monoclinic TiSn3Sb5 (C2/m, No. 12) by r²SCAN+rVV10 → unit cell volume (Z = 4) 974.9 Å³
cubic LiSc3Sb4 (Pm-3m, No. 221) by r2SCAN meta-GGA → unit cell volume (Z = 1) 201.9 Å³, volume per atom 25.24 Å³
CoCuGa2 (Fm-3m) by DFT (PBEsol) → unit cell volume (Z = 4) 195.0 Å³
Au8InSn2 (C2/m) by HSE06 hybrid DFT → unit cell volume (22 atoms) 420.0 Å³
monoclinic Rb3BAs2 (C2/c, No. 15) by r²SCAN+rVV10 → unit cell volume 813.4 Å³, number of formula units Z 4, volume per atom 33.89 Å³
SnSiS2Te2 (Pm) by PBE+D3(BJ) (remark: doubtful) → unit cell volume (6 atoms) 145.1 Å³
Au2CuSnTe4 (I-42m) by r²SCAN+SOC → unit cell volume 483.3 Å³, number of formula units Z 2, volume per atom 30.20 Å³
orthorhombic Y2Co2In (Immm, No. 71) by r2SCAN meta-GGA → unit cell volume 206.1 Å³, number of atoms in the cell 10, volume per atom 20.61 Å³